DFT results

formula, space group, system, method, result
TaCu6Al5, "Cmmm, #65", -, r2SCAN, maximum first-shell Ta–neighbour separation r_max 3.148 Å
Ta2SnO6, C2/c, +1% uniaxial strain along [010], HSE06, maximum first-shell Ta–neighbour separation r_max 2.144 Å; average transverse strain -0.339 %